DFT results

At the GW (G0W0 from r2SCAN) level, GeSi5C6 (P3m1) shows a theoretical lowest direct bandgap of 4.233 eV.
According to N12-SX, Sb4S5 (P21) (at p = 2 GPa) has a theoretical lowest direct bandgap of 1.893 eV.
At the DSH level, Y2Si2S7 (C2/m) shows a theoretical lowest direct bandgap of 3.489 eV.
Experiment gives unstrained CaO (NaCl structure, Fm-3m) a smallest direct gap of 6.88 eV (2 K, at X). According to HSE06, rock-salt calcia (-3% equibiaxial strain in (111), other strain components zero) has a theoretical lowest direct bandgap of 5.595 eV.
At the rVV10 level, C10Br8N2 (P21/c) shows a theoretical lowest direct bandgap of 2.172 eV.
At the DSH level, KRhSSe (R3m) shows a theoretical lowest direct bandgap of 2.541 eV.
According to GAM, Mg3Zn3S2Te3Se (Cm) has a theoretical lowest direct bandgap of 1.435 eV.
According to HSE06, Ga6AlAsSb6 (Imm2) (+1% [100] uniaxial strain) has a theoretical lowest direct bandgap of 0.911 eV, a strain energy of 0.813 meV atom⁻¹ and a σ_uniaxial (tensile > 0) of 0.923 GPa.
According to HSE06, InGa3Sb3As (Pmm2) (+0.75% [100] uniaxial strain) has a theoretical lowest direct bandgap of 0.246 eV.
According to WC, ScInS2 (P63/mmc) has a theoretical lowest direct bandgap of 1.375 eV.
According to GLLB-SC, Al6Te2Se3S (P3m1) (+2% biaxial strain parallel to (0001)) has a theoretical lowest direct bandgap of 2.734 eV.
According to RS-DDH, C6H10Se6 (C2) (at p = 6 GPa) has a theoretical lowest direct bandgap of 1.839 eV.
According to PBEsol, GeSi2 (I41/amd) (-2% [100] uniaxial strain) has a theoretical lowest direct bandgap of 0.270 eV.
According to HSE06, pyrochlore lutetium digermanate (Fd-3m) has a theoretical lowest direct bandgap of 5.493 eV.
At the HISS level, Ca4NBiTe (Cmcm) shows a theoretical lowest direct bandgap of 2.046 eV.
According to HISS, Ruddlesden-Popper distrontium titanate (I4/mmm) has a theoretical lowest direct bandgap of 4.441 eV.
According to GW (G0W0 from r2SCAN), ZrSnPt2Se8 (P1) (+2% biaxial strain in the (001) plane) has a theoretical lowest direct bandgap of 1.596 eV.
At the rVV10 level, YSc2In3N6 (P-3m1) shows a theoretical lowest direct bandgap of 0.929 eV.
At the HSE06 level, Li2SnGeS4 (Cm) (-1.5% equibiaxial strain in (100), other strain components zero) shows a theoretical lowest direct bandgap of 2.888 eV, a harmonic mean of the directional hole effective masses of 0.630 m0, a strain energy of 3.528 meV atom⁻¹ and an average in-plane stress (tensile positive) of -1.555 GPa.
At the HSE06 level, Rb2NaCoH6 (P-3m1) (shear strain of +1.2% between the [0001] and [1-100] directions) shows a theoretical lowest direct bandgap of 4.180 eV, a median of the optical transition energies of 8.263 eV, a strain energy of 0.038 meV atom⁻¹ and a shear stress τ of 0.056 GPa.
At the DD-RSH-CAM level, Ca2Ti2SnO8 (C2/m) shows a theoretical lowest direct bandgap of 6.637 eV.
At the PBE0@PBE level, the (001) surface of Ba2HfO4 (I4/mmm) (13.3 Å film) shows a theoretical lowest direct bandgap of 4.924 eV.
According to rVV10, CdSnGe2O6 (R3) (at the lattice parameters of MgSnGe2O6) has a theoretical lowest direct bandgap of 1.820 eV.
At the HSE06 level, double perovskite strontium aluminum tantalate shows a theoretical lowest direct bandgap of 5.210 eV and a relative energy E_rel vs. the P4/mmm (form 1) polymorph of -49.51 meV atom⁻¹.
At the LDA level, ordered AlP0.25As0.75 (Pmm2) (-3% [001] uniaxial strain) shows a theoretical lowest direct bandgap of 1.038 eV.
At the PBEsol level, sodium tellurate(VI) (Na2TeO4) (I-42m) shows a theoretical lowest direct bandgap of 3.006 eV.
According to rVV10+U, ZnHgSSe (P3m1) (-3% biaxial strain parallel to (10-10)) (remark: doubtful: the gap is so narrow that the bands may be crossed or inverted) has a theoretical lowest direct bandgap of 0.131 eV.
According to rVV10, YLu2F3Br6 (C2/m) (+1% strain along the [001] axis, no transverse cell relaxation) has a theoretical lowest direct bandgap of 3.543 eV.
According to PBE0, ScGaAl2N4 (Cmmm) has a theoretical lowest direct bandgap of 4.299 eV.
At the HSE06 level, NaLi2AgI4 (I-42m) (-4.5% [110] uniaxial strain) shows a theoretical lowest direct bandgap of 4.110 eV.
According to rSCAN, ordered Cd0.25Zn0.75Te (P-4m2) has a theoretical lowest direct bandgap of 1.455 eV.
At the HSE06 level, RbAgCdTe2 (I-4m2) (at the lattice parameters of RbNaCdTe2) shows a theoretical lowest direct bandgap of 1.417 eV.